Calculated properties

HSE predicts that Nb2CaF11 (space group Ibam) has a calculated band gap of 0.00 eV.